Simulation summary

formula; space group; case; method; theoretical band gap [eV]
BeCd2O3; #44; -1.6% biaxial strain in the (001) plane; DFT-HSE06; 1.9
K2AlH5; P4/mmm; -; DFT-HSE06; 3.3